DFT results

HSE06 without dispersion (on r²SCAN+rVV10's structures) gives β-divanadium pentoxide (scheme: MBD-FI, parts: layers) an E<sub>exf</sub> (HSE06, no dispersion) of -6.9 meV/Å².